Calculated properties

According to r²SCAN+rVV10, monoclinic C10H12Co2N2O10 (P2_1/c) has a N-site Vzz of -7.92 ×10²¹ V/m², a N-site field-gradient asymmetry parameter of 0.46, a N quadrupolar coupling magnitude of 3.91 MHz, a highest ν_NQR(N) of 3.38 MHz, a Co-site Vzz of 11.0 ×10²¹ V/m² and a Co-site field-gradient asymmetry parameter of 0.65.
According to r²SCAN, hexagonal Pd3V (P6_3/mmc) has a V-site Vzz of -1.02 ×10²¹ V/m², a V-site field-gradient asymmetry parameter of 0.00, a V quadrupolar coupling magnitude of 1.28 MHz, a highest ν_NQR(V) of 0.274 MHz, a Pd-site Vzz of 4.39 ×10²¹ V/m² and a Pd-site field-gradient asymmetry parameter of 0.36.
At the r²SCAN level, CaRuSn2 (Cmcm) shows a Ca-site Vzz of -2.98 ×10²¹ V/m², a Ca-site field-gradient asymmetry parameter of 0.83, a Ca quadrupolar coupling magnitude of 2.94 MHz, a highest ν_NQR(Ca) of 0.583 MHz, a Ru-site Vzz of -1.95 ×10²¹ V/m² and a Ru-site field-gradient asymmetry parameter of 0.32.
According to r²SCAN+rVV10, orthorhombic Bi2In2La (Cmcm) has a La-site Vzz of 5.13 ×10²¹ V/m², a La-site field-gradient asymmetry parameter of 0.25, a La quadrupolar coupling magnitude of 25.6 MHz and a highest ν_NQR(La) of 5.44 MHz.